Calculations on Mg on Cu's site in CuPdSbS3 in P212121 with HSE06 (remark: further charges may be stable) yield a transition level above valence band (+1/0) of 1.33 eV and a transition level below conduction band (+1/0) of 0.02 eV.
With r2SCAN with HSE06 band edges, we obtain for a H$_{i}$ center in ringwoodite (Mg$_2$O$_4$Si) a transition level above valence band (+1/-1) of 4.89 eV and a transition level below conduction band (+1/-1) of 2.09 eV.
With r2SCAN with HSE06 band edges, we obtain for Li on Mg's site in Mg3TeO6 in R-3 a transition level above valence band (0/-1) of 1.73 eV and a transition level below conduction band (0/-1) of 3.37 eV.
Calculations on a V$_{O}$ center in tetragonal AuLaO in P4/nmm with HSE06 (remark: The perfect crystal gains by a distortion that a defect or a carrier set off in another calculation, so it is probably unstable at 0 K, and these numbers are for the undistorted form) yield a transition level above valence band (+2/+1) of 0.34 eV, a transition level below conduction band (+2/+1) of 0.04 eV, a transition level above valence band (+1/0) of 0.38 eV and a transition level below conduction band (+1/0) of 0.00 eV.
With r2SCAN with HSE06 band edges, we obtain for an O$_{i}$ center in hexagonal InO$_3$Y in P6$_3$cm a transition level above valence band (+2/+1) of 0.44 eV, a transition level below conduction band (+2/+1) of 3.13 eV, a transition level above valence band (+1/0) of 0.92 eV, a transition level below conduction band (+1/0) of 2.64 eV, a transition level above valence band (0/-1) of 2.14 eV and a transition level below conduction band (0/-1) of 1.42 eV.
Calculations on a H$_{i}$ center in cubic O$_3$Sc$_2$ in Ia-3 with PBE0 yield a transition level above valence band (+1/-1) of 4.17 eV.
With DD-RSH-CAM, we obtain for a C$_{P}$ center in rhombohedral AlPSeZn in R3m a transition level above valence band (0/-1) of 0.09 eV and a transition level below conduction band (0/-1) of 3.12 eV.
Calculations on the C$_{O}$–Ga$_{i}$ center in β-Ga$_2$O$_3$ with HSE06 (remark: C_O–Ga_i(+6) may not be converged) yield a transition level above valence band (+6/+3) of 1.61 eV and a transition level below conduction band (+6/+3) of 2.57 eV.
Calculations on a Ga$_{i}$ center in monoclinic ordered Ga$_{0.75}$Al$_{0.25}$N in Cm with r2SCAN with HSE06 band edges (remark: further charges may be stable) yield a transition level above valence band (+2/+1) of 2.35 eV, a transition level below conduction band (+2/+1) of 1.38 eV, a transition level above valence band (+1/0) of 3.69 eV and a transition level below conduction band (+1/0) of 0.04 eV.
With HSE06, we obtain for interstitial N in amorphous La2Hf2O7 (mean over sites) (remark: this method failed its lab check; a learned potential made the glass) a transition level above valence band (-2/-3) of 2.41 eV, a transition level below conduction band (-2/-3) of 2.92 eV, a transition level above valence band (+1/-1) of 2.45 eV, a transition level below conduction band (+1/-1) of 2.88 eV, a transition level above valence band (-1/-3) of 2.84 eV and a transition level below conduction band (-1/-3) of 2.49 eV.
With r2SCAN with HSE06 band edges, we obtain for a V$_{Ge}$ center in hexagonal CuGeSe$_7$Y$_3$ in P6$_3$ (remark: further charges may be stable) a transition level above valence band (+2/+1) of 0.73 eV, a transition level below conduction band (+2/+1) of 1.33 eV, a transition level above valence band (-2/-4) of 1.41 eV and a transition level below conduction band (-2/-4) of 0.66 eV.
Calculations on the Mg$_{Si}$–K$_{i}$ center in α-quartz O$_2$Si in P3$_2$21 with r2SCAN yield a transition level above valence band (0/-1) of 1.57 eV.
Calculations on a V$_{O}$ center in monoclinic BiO$_6$ScSr$_2$ in P2$_1$/c (4e Wyckoff site, (x, y, z) = (0.25, 0.71, 0.04)) with r2SCAN with HSE06 band edges (remark: further charges may be stable) yield a transition level above valence band (+2/+1) of 1.92 eV, a transition level below conduction band (+2/+1) of 1.79 eV, a transition level above valence band (+1/0) of 1.97 eV and a transition level below conduction band (+1/0) of 1.74 eV.
With r2SCAN+rVV10 with HSE06 band edges, we obtain for a H$_{i}$ center in trigonal ordered MgTe$_{0.5}$Se$_{0.5}$ in P3m1 a transition level above valence band (+1/-1) of 1.33 eV and a transition level below conduction band (+1/-1) of 1.34 eV.
Calculations on a Ba$_{K}$ center in rhombohedral AsF$_6$K in R-3m with HSE06 yield a transition level above valence band (+1/-1) of 6.30 eV and a transition level below conduction band (+1/-1) of 1.66 eV.
With DD-RSH-CAM, we obtain for a Li$_{Zn}$ center in alpha-O$_6$P$_2$Zn (remark: further charges may be stable) a transition level above valence band (0/-1) of 2.82 eV and a transition level below conduction band (0/-1) of 6.95 eV.
With PBE0, we obtain for Li on Zn's site next to a vacancy of Ga in InGaZnO4 in P2/m (an ordered alloy) (remark: the host may rearrange around Li_Zn–v_Ga(+2); the host may rearrange around Li_Zn–v_Ga(+1); Li_Zn–v_Ga can rearrange into a lower defect) a transition level above valence band (+2/+1) of 1.01 eV.
With r2SCAN with HSE06 band edges, we obtain for a Sr$_{K}$ center in NaCl-type HK a transition level above valence band (+1/0) of 4.28 eV and a transition level below conduction band (+1/0) of 0.22 eV.
Calculations on N on Zn's site in Ba2ZnN2 in I4/mmm with HSE06 yield a transition level above valence band (+3/+1) of 0.78 eV and a transition level below conduction band (+3/+1) of 0.49 eV.
With HSE06, we obtain for the Nb$_{Sn}$–V$_{Sn}$ center in rutile O$_2$Sn in P4$_2$/mnm (remark: Nb_Sn–v_Sn(+1) can rearrange into a lower defect; the host may rearrange around Nb_Sn–v_Sn(+1); the host may rearrange around Nb_Sn–v_Sn(0); Nb_Sn–v_Sn can rearrange into a lower defect) a transition level above valence band (+1/0) of 1.32 eV and a transition level below conduction band (+1/0) of 1.52 eV.
Calculations on the C$_{O}$–Li$_{i}$ center in m-HfO$_2$ with HSE06 (remark: the host may rearrange around C_O–Li_i(+7); C_O–Li_i(+7) may not be converged; C_O–Li_i(+5) may not be converged) yield a transition level above valence band (+7/+5) of 1.84 eV and a transition level below conduction band (+7/+5) of 3.84 eV.
With r2SCAN with HSE06 band edges, we obtain for a Sn$_{Cu}$ center in velikite (Cu$_2$HgS$_4$Sn) (remark: further charges may be stable) a transition level above valence band (+3/+2) of 0.33 eV, a transition level below conduction band (+3/+2) of 0.36 eV, a transition level above valence band (+2/+1) of 0.35 eV, a transition level below conduction band (+2/+1) of 0.34 eV, a transition level above valence band (+1/0) of 0.69 eV and a transition level below conduction band (+1/0) of 0.00 eV.
With HSE06, we obtain for a S$_{N}$ center in tetragonal HfMgN$_2$ in I4$_1$/amd a transition level above valence band (+1/0) of 1.78 eV and a transition level below conduction band (+1/0) of 0.00 eV.
Calculations on a H$_{i}$ center in trigonal ordered Mg$_{0.5}$Cd$_{0.5}$Se in P3m1 with HSE06 yield a transition level above valence band (+1/-1) of 1.73 eV and a transition level below conduction band (+1/-1) of 0.63 eV.
Calculations on a Vac$_{V}$ center in monoclinic O$_7$Sr$_2$V$_2$ in C2/m with r2SCAN with HSE06 band edges yield a transition level above valence band (-3/-5) of 4.41 eV and a transition level below conduction band (-3/-5) of 0.49 eV.
With r2SCAN with HSE06 band edges, we obtain for Sb vacancy in Ti2Rh2SbAs in Pm (site 1b at 0.37 0.5 0.62) (remark: further charges may be stable) a transition level above valence band (+1/0) of 0.60 eV, a transition level below conduction band (+1/0) of 0.89 eV, a transition level above valence band (0/-1) of 0.86 eV, a transition level below conduction band (0/-1) of 0.63 eV, a transition level above valence band (-1/-2) of 0.93 eV and a transition level below conduction band (-1/-2) of 0.56 eV.
Calculations on a Li$_{Ge}$ center in monoclinic GeH$_3$K in P2$_1$/m with HSE06 yield a transition level above valence band (+1/-1) of 2.07 eV and a transition level below conduction band (+1/-1) of 1.04 eV.
Calculations on a F$_{Se}$ center in 3R-Se$_2$W (3a position with (x, y, z) = (0, 0, 0.25)) with r2SCAN+rVV10 with HSE06 band edges yield a transition level above valence band (+1/0) of 0.84 eV, a transition level below conduction band (+1/0) of 0.70 eV, a transition level above valence band (0/-1) of 1.26 eV and a transition level below conduction band (0/-1) of 0.29 eV.
With r2SCAN, we obtain for the C$_{N}$–Li$_{i}$ center in wurtzite GaN a transition level above valence band (+1/0) of -0.04 eV.
With HSE06, we obtain for a Ba$_{K}$ center in orthorhombic CuKSe$_3$Zr in Cmcm (remark: further charges may be stable) a transition level above valence band (+1/0) of 1.01 eV and a transition level below conduction band (+1/0) of 0.00 eV.
With HSE06, we obtain for interstitial O in M-YTaO4 in C2/c (remark: further charges may be stable) a transition level above valence band (+2/0) of 0.81 eV, a transition level below conduction band (+2/0) of 4.90 eV, a transition level above valence band (0/-2) of 2.87 eV and a transition level below conduction band (0/-2) of 2.84 eV.
Calculations on a Cl$_{O}$ center in orthorhombic BaO$_5$Ti$_2$ in Pnma (4c site (0.1, 0.25, 0.92)) with r2SCAN with HSE06 band edges (remark: further charges may be stable) yield a transition level above valence band (+1/0) of 3.94 eV and a transition level below conduction band (+1/0) of 0.60 eV.